DFT results

## antifluorite lithium telluride, ε_[111] = +2.4%, uniaxial
PET-OMAD-S+D3(BJ) (machine-learned potential) results
average κL at 300 K: 9.030 W m-1 K-1
in-plane (⊥ c) lattice thermal conductivity at 300 K: 8.686 W m-1 K-1
κph ∥ c at 300 K: 9.717 W m-1 K-1
mean κ_lat of the monoisotopic crystal at T = 300 K: 9.674 W m-1 K-1

## Li₂SnSe₃ (No. 148)
r2SCAN+rVV10 results
E_f: -0.93 eV/atom

## RbMg(O₂)₃ (No. 148)
r2SCAN results
D_calc: 3.05 g cm⁻³
formation energy with respect to competing phases: 138 meV atom⁻¹
cohesive energy per atom: 3.41 eV/atom

## CoRuO4 (I41md)
r2SCAN results
D_calc: 6.54 g cm⁻³
cohesive energy per atom: 4.91 eV/atom
Fermi-level density of states: 0.36 per eV per atom

## SnGeSe2 (P21/m), sheet, 2 layers
rev-vdW-DF2 results
remark: doubtful
cleavage energy Ecl: 0.42 J/m²

## PbHgP₂Se₆ (No. 4)
r2SCANh results
atomic volume: 27.5 Å3/atom

## 3R-MoSSe (No. 160), sheet, 1 layer thick
PBE+D3(BJ) results
cleavage energy Ecl: 0.57 J/m²

## Ca₆PN₃ (No. 146)
r2SCAN+rVV10 results
D_calc: 2.65 g cm⁻³
cohesive energy per atom: 4.20 eV/atom